Calculations on IrGaV6 (space group F4132, cubic) (superlattice with 2/2 periodicity) with DFT-PBEsol yield an enthalpy of formation of -0.36 eV/atom.
Calculations on GaBe4Rh (space group F-43m, cubic) with DFT-r2SCAN yield an enthalpy of formation of -0.42 eV/atom.
With r2SCAN+rVV10, we obtain for CuBiRbBr6 (space group P1, triclinic) an enthalpy of formation of -0.92 eV/atom.
Calculations on zinc selenogallate (space group P-42m, tetragonal) with DFT-HSE06 yield an enthalpy of formation of -0.77 eV/atom.
Calculations on Ru2HfTe6 (space group P21/c, monoclinic) with r2SCAN+rVV10 yield an enthalpy of formation of -0.53 eV/atom.
With r2SCAN+rVV10, we obtain for dialuminum triselenide (space group Cmce, orthorhombic) (spin polarisation off) an enthalpy of formation of -0.95 eV/atom. Measurements on Al2Se3 (phase not stated) find a formation enthalpy of -542.7 kJ/mol (298 K).
With r2SCAN+rVV10, we obtain for a disordered solid solution of Ga0.378In0.622Sb (space group F-43m, cubic) an enthalpy of formation of -0.19 eV/atom.
Calculations on C32H24N6O2 (space group P-1, triclinic) with r2SCAN+rVV10 yield an enthalpy of formation of -0.02 eV/atom.
Calculations on rock salt scandium monoselenide (space group Fm-3m, cubic) with DFT-PBEsol yield an enthalpy of formation of -1.68 eV/atom.
Calculations on AlZnNi4Hf2 (space group P-3m1, trigonal) with DFT-HSE06 yield an enthalpy of formation of -0.53 eV/atom.
Calculations on MoCsBr6 (space group R-3m, rhombohedral) with DFT-HSE06 yield an enthalpy of formation of -0.97 eV/atom.
Calculations on InBaO3 (space group Pm-3m, cubic) with DFT-r2SCAN yield an enthalpy of formation of -2.01 eV/atom.
With DFT-HSE06, we obtain for TaW2C (space group Cmmm) (remark: doubtful: it includes the strain energy of another functional's geometry) an enthalpy of formation of -0.07 eV/atom.
Calculations on Cr2O3 (space group R-3c) with DFT-PBEsol yield an enthalpy of formation of -2.01 eV/atom. In the lab, Cr2O3 (R-3c) shows a formation enthalpy of -270 kcal/mol, or -2.342 eV/atom (298 K).
With DFT-r2SCAN, we obtain for Sc11Ag4Al9 (space group Cmmm) an enthalpy of formation of -0.40 eV/atom.
Calculations on Ga2AgBa3 (space group Cmmm, orthorhombic) with DFT-r2SCAN yield an enthalpy of formation of -0.32 eV/atom.